Computed values

r2SCAN run on MgAg₂Ga₃ (Cmmm, No. 65) (remark: elastically unstable) finished: elastic constant (C11) = 74.1 GPa, elastic constant (C12) = 59.2 GPa, elastic constant (C13) = 50.4 GPa, elastic constant (C22) = 88.2 GPa, elastic constant (C23) = 75.8 GPa, elastic constant (C33) = 101 GPa
MACE-MPA-0 (machine-learned potential) run on Hf₂Zn₃Ga (Pmm2, No. 25) finished: lowest optical phonon at the zone centre (negative if imaginary) = 88.42 cm⁻¹